Simulation summary

| crystal | space group | method | result |
|---|---|---|---|
| VWAs4 | Cm | r2SCAN | states at the Fermi level per eV per atom of its element (V 3d) 0.76; states at the Fermi level per eV per atom of its element (W 5d) 0.40; states at the Fermi level per eV per atom of its element (As 4s) 0.014; states at the Fermi level per eV per atom of its element (As 4p) 0.088 |
| intermetallic Ba2RhGa2 | #12 | r2SCAN | states at the Fermi level per eV per atom of its element (Ba 5d) 0.52; states at the Fermi level per eV per atom of its element (Rh 4d) 0.47; states at the Fermi level per eV per atom of its element (Ga 4s) 0.038; states at the Fermi level per eV per atom of its element (Ga 4p) 0.64 |
| intermetallic ZrNbMn2 | #123 | r2SCAN | states at the Fermi level per eV per atom of its element (Zr 4d) 0.92; states at the Fermi level per eV per atom of its element (Nb 4d) 0.78; states at the Fermi level per eV per atom of its element (Mn 3d) 0.63 |
| intermetallic Cr3RuRh4 | #139 | r2SCAN | states at the Fermi level per eV per atom of its element (Cr 3d) 0.71; states at the Fermi level per eV per atom of its element (Ru 4d) 0.65; states at the Fermi level per eV per atom of its element (Rh 4d) 0.56 |
| intermetallic Cu3Ag | #12 | r2SCAN | states at the Fermi level per eV per atom of its element (Cu 3d) 0.089; states at the Fermi level per eV per atom of its element (Ag 4d) 0.044 |
| Sr2Pd4GaSb3 | P-4m2 | r2SCAN | states at the Fermi level per eV per atom of its element (Sr 4d) 0.47; states at the Fermi level per eV per atom of its element (Pd 4d) 0.35; states at the Fermi level per eV per atom of its element (Ga 4s) 0.15; states at the Fermi level per eV per atom of its element (Ga 4p) 0.54; states at the Fermi level per eV per atom of its element (Sb 5s) 0.059; states at the Fermi level per eV per atom of its element (Sb 5p) 0.58 |
| intermetallic ScZrNi10 | #47 | r2SCAN | states at the Fermi level per eV per atom of its element (Sc 3d) 0.30; states at the Fermi level per eV per atom of its element (Zr 4d) 0.50; states at the Fermi level per eV per atom of its element (Ni 3d) 0.66 |
| Mg2AgGa3 | Fmmm | r2SCAN | states at the Fermi level per eV per atom of its element (Ag 4d) 0.063; states at the Fermi level per eV per atom of its element (Ga 4s) 0.093; states at the Fermi level per eV per atom of its element (Ga 4p) 0.39 |